Simulation summary

crystal & symmetry & theory & result \\
\hline
Hf2Sn & Pnma & r2SCAN meta-GGA & absorption cross section per unit volume of a small sphere in water from 400 to 700 nm 13 μm²/μm³; absorption cross section per unit volume of a small sphere in water from 700 to 1350 nm 4.7 μm²/μm³ \\
Sn$_2$O(C$_4$O$_4$)·H$_2$O & C2/m, no. 12 & r2SCAN+rVV10 & energy per unit area required to peel a layer from the bulk 21.7 meV/Å^2; E$_{exfoliation}$ 44 meV atom⁻¹; monolayer ionization energy 5.37 eV; monolayer electron affinity 2.43 eV \\